Simulation summary

- hexagonal Ta3SnS6 (P6_3/mcm, No. 193): DFT (PBE) volume per atom 21.5 Å3/atom
- cubic Hg3In (Pm-3m, No. 221): DFT (PBEsol) volume per atom 23.9 Å3/atom